formula & space group & method & result \\
\hline
trigonal B2NAs & P-3m1 & rev-vdW-DF2 & volume of the unit cell 38.84 Å³; number of formula units Z 1 \\
CsTlBeF4 & P21/m & r2SCAN meta-GGA & volume of the unit cell (14 atoms) 255.2 Å³ \\
cubic Ca2PtPd & Fm-3m & r2SCAN meta-GGA & volume of the unit cell (16 atoms) 336.3 Å³ \\
GeSi7C8 & P3m1 & SevenNet-l3i5 (machine-learned potential) & volume of the unit cell 171.4 Å³; number of atoms in the cell 16 \\
monoclinic SnSSe & Cc & DFT (PBEsol) & volume of the unit cell (Z = 4) 347.2 Å³ \\
rhombohedral BaSr2P2O8 & R-3m & DFT (PBE) & volume of the unit cell (hexagonal axes) 541.0 Å³; number of formula units Z 3 \\
monoclinic Li2AgBiO4 & P2/m & r2SCAN meta-GGA & volume of the unit cell 105.3 Å³; number of atoms in the cell 8 \\
tetragonal NaAlSe2 & I4/mcm & B3LYP & volume of the unit cell 393.0 Å³; number of formula units Z 4 \\
orthorhombic KCdGaAs2 & Pnma & HSE06+D3 & volume of the unit cell 483.6 Å³; number of atoms in the cell 20 \\
tetragonal MgRh14Cu & P4/mmm & r2SCAN meta-GGA & volume of the unit cell 219.8 Å³; number of formula units Z 1 \\
orthorhombic HgCd2Sn2Te5 & Imm2 & PET-OMAD-S (machine-learned potential) & volume of the unit cell (20 atoms) 568.3 Å³ \\
hexagonal HfSi & P63/mmc & DFT (PBE) & volume of the unit cell (4 atoms) 80.43 Å³ \\